Computed values

* IrAgCuIn [Pmmm]: r2SCAN cell volume V 62.80 Å³, number of atoms in the cell 4, volume per atom 15.70 Å³